{"compound": "Bi2Zr3Hf", "space_group": "#65", "method": "r2SCAN", "minimum Zr–Bi interatomic distance [Å]": 3.01, "minimum Hf–Zr interatomic distance [Å]": 3.14}
{"compound": "C26H16N4O4", "space_group": "P-1", "method": "r²SCAN+rVV10", "minimum C–H interatomic distance [Å]": 1.08, "minimum C–O interatomic distance [Å]": 1.22, "minimum C–N interatomic distance [Å]": 1.33, "shortest C–C bond length [Å]": 1.38}
{"compound": "Os2CeSi2", "space_group": "#139", "method": "r2SCAN", "minimum Os–Si interatomic distance [Å]": 2.39, "minimum Ce–Os interatomic distance [Å]": 3.22}
{"compound": "ZrCd3", "space_group": "Pm-3m", "method": "r2SCAN", "minimum Zr–Cd interatomic distance [Å]": 3.10}
{"compound": "Bi3MgLa", "space_group": "#57", "method": "r²SCAN+rVV10", "minimum Mg–Bi interatomic distance [Å]": 3.07, "shortest Bi–Bi bond length [Å]": 3.21, "minimum La–Bi interatomic distance [Å]": 3.34}
{"compound": "PdFeBr5", "space_group": "#15", "method": "r²SCAN+U+rVV10", "minimum Fe–Br interatomic distance [Å]": 2.30, "minimum Pd–Br interatomic distance [Å]": 2.44}
{"compound": "ThCe4O10", "space_group": "#87", "method": "r2SCAN", "minimum Ce–O interatomic distance [Å]": 2.36, "minimum Th–O interatomic distance [Å]": 2.40}
{"compound": "full-Heusler AlTaFe2", "space_group": "#225", "method": "r2SCAN", "minimum Fe–Al interatomic distance [Å]": 2.54, "minimum Fe–Ta interatomic distance [Å]": 2.54}